Simulation summary

Calculations on Li5Lu5Mg2O12 in I-4m2 with r2SCANh yield a cell volume per atom of 11.3 Å^3/atom.
With r2SCAN+D4, we obtain for monoclinic PNH<sub>3</sub>F in P2<sub>1</sub>/c a density ρ of 1.69 g/cm³ and an energy above the convex hull of competing phases of 182 meV atom⁻¹.
Calculations on tetragonal CaMgNH in I4<sub>1</sub>md (+1.5% biaxial strain in the (100) plane, other dimensions held) with PBE yield a calculated bandgap energy of 1.59 eV.
Calculations on cubic DyGa<sub>3</sub> in Pm-3m with BEEF-vdW yield a density ρ of 7.75 g/cm³ and a DOS(E<sub>F</sub>) of 0.45 per eV per atom.
Calculations on orthorhombic MnWN<sub>2</sub> in Pbcm with r2SCAN yield a density ρ of 10.91 g/cm³ and a cohesive energy of 5.82 eV atom⁻¹.
With a learned potential, on a structure that the potential relaxed and DFT didn't, we obtain for GdAg4Cd5 in C2/m a volume of the MLFF-optimized structure without DFT optimization of 19.78 Å^3/atom, a ΔE<sub>f</sub> with both energy and relaxation from an ML potential instead of DFT of -0.089 eV atom⁻¹ and a ML-potential decomposition energy (negative if stable, structure relaxed by the potential and not by DFT) of 73 meV atom⁻¹.
Calculations on Ir2HfAl in I4/mmm with r2SCAN yield a density ρ of 15.75 g/cm³, an energy above the convex hull of competing phases of -22 meV atom⁻¹, a cohesive energy of 7.12 eV atom⁻¹ and a DOS(E<sub>F</sub>) of 0.18 per eV per atom.
Calculations on orthorhombic FeCl<sub>2</sub> in Pnnm with r2SCAN+U+rVV10 yield a calculated bandgap energy of 3.10 eV.
With r2SCAN, we obtain for cubic Ca<sub>3</sub>Bi<sub>2</sub>Ti<sub>3</sub>O<sub>12</sub> in Ia-3d a density ρ of 5.15 g/cm³, an energy above the convex hull of competing phases of 75 meV atom⁻¹ and a cohesive energy of 5.78 eV atom⁻¹.
With r2SCAN, we obtain for tetragonal Co<sub>5</sub>Pt in P4/mmm a maximum magnetic moment on an individual atom of 2.08 Bohr magnetons, a magnetization of 1.68 T, a modulus of the electron spin polarization P(E<sub>F</sub>) of 69 % and a magnetic energy difference ΔE = E<sub>other</sub> − E<sub>FM</sub> (lowest-energy other order) of 14 meV per magnetic atom.
Calculations on cubic KTaO<sub>3</sub> with PBEsol yield an average high-frequency dielectric constant of 5.552, a long-wavelength refractive index n<sub>∞</sub> averaged over polarisation directions of 2.356 and a double refraction (n<sub>e</sub> − n<sub>o</sub>) of 0.000. In the lab, it shows an electronic permittivity of 4.592 and a refractive index of 2.24 (cubic perovskite, single crystal, paraelectric phase).
Calculations on Ti<sub>2</sub>CGa MAX phase with PBE yield an enthalpy of formation of -0.80 eV atom⁻¹.